First-principles data

* Ba₂IrO₃ (barium iridium oxide) in Immm: PBEsol+SOC resistivity rise at 300 K 0.41 % per K, resistivity at 77 K 2.1 μΩ cm, resistivity of 8nm wire along best of three axes at 300 K 6.8 μΩ cm, current weighted mean free path at 300 K 18 nm, Drude lifetime at 300 K 37 fs, electronic thermal conductivity by Wiedemann Franz at 300 K 46 W/(m K)
* Zr2Al3 in Fdd2: DFT-r2SCAN resistivity rise at 300 K 0.38 % per K, resistivity at 77 K 4.8 μΩ cm, resistivity of 8nm wire along best of three axes at 300 K 38 μΩ cm, current weighted mean free path at 300 K 6.0 nm, Drude lifetime at 300 K 14 fs, electronic thermal conductivity by Wiedemann Franz at 300 K 21 W/(m K)
* Nb3B3C in Cmcm: DFT-r2SCAN resistivity rise at 300 K 0.41 % per K, resistivity at 77 K 3.5 μΩ cm, resistivity of 8nm wire along best of three axes at 300 K 39 μΩ cm, current weighted mean free path at 300 K 8.0 nm, Drude lifetime at 300 K 9.8 fs, electronic thermal conductivity by Wiedemann Franz at 300 K 25 W/(m K)
* Pt₅SnP (platinum tin phosphide) in P4/mmm: PBEsol+SOC resistivity rise at 300 K 0.35 % per K, resistivity at 77 K 8.1 μΩ cm, resistivity of 8nm wire along best of three axes at 300 K 44 μΩ cm, current weighted mean free path at 300 K 4.9 nm, Drude lifetime at 300 K 8.6 fs, electronic thermal conductivity by Wiedemann Franz at 300 K 19 W/(m K)